Simulation summary

r2SCAN+rVV10 run on Zr6Ba2BCl17 (I4/m, no. 87) finished: r.m.s. amplitude of thermal vibration of Cl along the c-axis at T = 298 K = 0.127 Å, u_rms,⊥c(Cl, 298 K) = 0.137 Å
r2SCAN+rVV10 run on SnZnCuAgSe4 (I-4, no. 82) finished: r.m.s. amplitude of thermal vibration of Ag along the c-axis at T = 298 K = 0.174 Å, u_rms,⊥c(Ag, 298 K) = 0.167 Å, r.m.s. amplitude of thermal vibration of Cu along the c-axis at T = 298 K = 0.144 Å, u_rms,⊥c(Cu, 298 K) = 0.147 Å, r.m.s. amplitude of thermal vibration of Zn along the c-axis at T = 298 K = 0.120 Å, u_rms,⊥c(Zn, 298 K) = 0.130 Å
r²SCAN run on Pt2Ca2Ge (C2/c, no. 15) finished: Ca a-axis RMS displacement at 298 K = 0.097 Å, root-mean-square displacement of calcium atoms along b at 298 K = 0.097 Å, r.m.s. amplitude of thermal vibration of Ca along the c-axis at T = 298 K = 0.104 Å, Pt a-axis RMS displacement at 298 K = 0.080 Å, root-mean-square displacement of platinum atoms along b at 298 K = 0.088 Å, r.m.s. amplitude of thermal vibration of Pt along the c-axis at T = 298 K = 0.090 Å
r²SCAN run on CaBi6O4(PO4)4 (P-1) finished: P a-axis RMS displacement at 298 K = 0.072 Å, root-mean-square displacement of phosphorus atoms along b at 298 K = 0.076 Å, r.m.s. amplitude of thermal vibration of P along the c-axis at T = 298 K = 0.079 Å, O a-axis RMS displacement at 298 K = 0.100 Å, root-mean-square displacement of oxygen atoms along b at 298 K = 0.103 Å, r.m.s. amplitude of thermal vibration of O along the c-axis at T = 298 K = 0.102 Å